Na2Li2NiF6 (P-31m, No. 162) by r2SCAN+U => valence band effective density of states Nv at room temperature 4e+21 per cm³, separation of the two highest valence bands in the VBM spin channel 0.00 eV, splitting between the highest spin-up and highest spin-down valence states 0.13 eV
Ca2Mn2Si4O11(OH)4·2H2O (C2, No. 5) by r2SCAN+U => valence band effective density of states Nv at room temperature 7.4e+19 per cm³, separation of the two highest valence bands in the VBM spin channel 0.49 eV, splitting between the highest spin-up and highest spin-down valence states 1.42 eV